DFT results

## Ga4PAsSb2 (space group P-4m2)
SevenNet-l3i5 (machine-learned potential) results
wavenumber of the lowest-lying optical phonon at the Brillouin zone centre (negative if imaginary): 55.12 cm^-1

## Cs₂KCuF₆ double perovskite
MACE-MPA-0 (machine-learned potential) results
wavenumber of the lowest-lying optical phonon at the Brillouin zone centre (negative if imaginary): 56.34 cm^-1

## W₃MoS₄O₄ (space group Pm), uniaxial [100] strain of -1%
rVV10 results
wavenumber of the lowest-lying optical phonon at the Brillouin zone centre (negative if imaginary): 17.85 cm^-1

## CrMoSi3C5 (space group R3m)
r²SCAN results
wavenumber of the lowest-lying optical phonon at the Brillouin zone centre (negative if imaginary): 95.15 cm^-1

## Zn4SSe3 (space group P3m1), -1.5% biaxial strain in the (0001) plane
r²SCAN results
wavenumber of the lowest-lying optical phonon at the Brillouin zone centre (negative if imaginary): 44.26 cm^-1
one-third of the trace of the high-frequency dielectric tensor: 6.075
polarization-averaged long-wavelength refractive index: 2.465

## CaAuAl₄Ge₂ (space group R3̄m)
PET-OMat-S (machine-learned potential) results
wavenumber of the lowest-lying optical phonon at the Brillouin zone centre (negative if imaginary): 48.45 cm^-1

## La₄O (space group Pm3̄m), -2.4% equibiaxial strain in (110), other strain components zero
HSE06 results
wavenumber of the lowest-lying optical phonon at the Brillouin zone centre (negative if imaginary): 68.55 cm^-1

## infinite-layer LaNiO₂
r²SCAN results
remark: doubtful
wavenumber of the lowest-lying optical phonon at the Brillouin zone centre (negative if imaginary): 73.64 cm^-1

## CdI2-type NiO₂, uniaxial [11̄00] strain of +1.6%
LDA results
remark: doubtful: it relaxed to a cell whose proportions differ from the given one's by over 8%
wavenumber of the lowest-lying optical phonon at the Brillouin zone centre (negative if imaginary): 503.8 cm^-1

## La5InSe4 (space group I4/m)
PET-OMat-S (machine-learned potential) results
wavenumber of the lowest-lying optical phonon at the Brillouin zone centre (negative if imaginary): 63.14 cm^-1

## KMgAsCl₆ (space group P312), keeping the KMgSbCl₆ lattice
r²SCAN results
wavenumber of the lowest-lying optical phonon at the Brillouin zone centre (negative if imaginary): 51.95 cm^-1
one-third of the trace of the high-frequency dielectric tensor: 2.967
polarization-averaged long-wavelength refractive index: 1.722
birefringence (n_e − n_o): -0.157

## Ba₂Mg (space group I4/mmm)
r²SCAN results
wavenumber of the lowest-lying optical phonon at the Brillouin zone centre (negative if imaginary): 57.40 cm^-1